Calculations on lanthanum yttrium scandium telluride (La3Y2ScTe6) in C2/m with r2SCAN+rVV10 yield an elastic constant (C11) of 148 GPa, an elastic constant (C12) of 20.2 GPa, an elastic constant (C13) of 26.4 GPa, an elastic constant (C22) of 97.5 GPa, an elastic constant (C23) of 74.7 GPa and an elastic constant (C33) of 92.4 GPa.
With r2SCAN+rVV10, we obtain for P4/mmm TiAl(101) on P-3m1 BaMg2Bi2(0001) a shortest distance across of 2.77 Å and an interface dipole of 1.08 eV.